Simulation summary

At the SevenNet-0 (machine-learned potential) level, the yttrium cobalt aluminum germanide Y₂CoAl₄Ge₂ [I4/mmm] shows a volume of 18.5 Å³/atom.
At the hybrid DFT (HSE06) level, ordered Sc₀.₈Ga₀.₂N [C2/m] shows a computed band gap of 1.46 eV.